Computed values

silver beryllium phosphide AgBeP [No. 129]; PET-OMat-S (machine-learned potential); volume of the conventional unit cell (Z = 2) 87.41 Å³; volume per atom 14.57 Å³
hexagonal GaPtMn [No. 194]; MACE-MPA-0 (a learned potential that was trained on PBE), at its own relaxed structure and not DFT's; conventional cell volume 90.48 Å³; number of atoms in the cell 6; volume per atom 15.08 Å³
Ga3AlSb4 [Amm2]; DFT (LDA); unit cell volume 448.7 Å³; number of atoms in the cell 16
Hg3TeF6 [No. 148]; rev-vdW-DF2; cell volume V (hexagonal axes, Z = 3) 573.0 Å³; volume per atom 19.10 Å³
Al2Au [I4/mcm]; PET-OMAD-S (machine-learned potential); unit cell volume (12 atoms) 205.7 Å³; volume per atom 17.14 Å³
CsCoBr3 [P63/mmc]; r2SCAN+rVV10; cell volume (10 atoms) 300.6 Å³; volume per atom 30.06 Å³
potassium carbodiimide (K2CN2) [No. 12]; DFT-PBEsol; unit cell volume (10 atoms) 176.0 Å³
half-Heusler titanium cobalt antimonide; SevenNet-0 (machine-learned potential); volume of the unit cell (12 atoms) 205.6 Å³; volume per atom 17.13 Å³